First-principles data

We ran PBEsol on Pb2GeSi7 (Imm2) and found that its bulk modulus is 70 GPa.
We ran PBEsol on ZnGaSbTe (R3m) and found that its bulk modulus is 50 GPa.
When tetragonal KCuIn2S4 (#121) is calculated with PBEsol, the bulk modulus is 52 GPa.
We ran r2SCAN on cubic Hf6In2N (#225) and found that its bulk modulus is 135 GPa.